Calculated properties

Cs3MnF7 (space group P4/mbm) by r2SCAN+U → unit-cell volume (22 atoms) 433.6 Å³
rhombohedral ZnAl4As4Te (space group R3m) by r2SCAN → volume of the conventional unit cell (hexagonal axes, 30 atoms) 717.0 Å³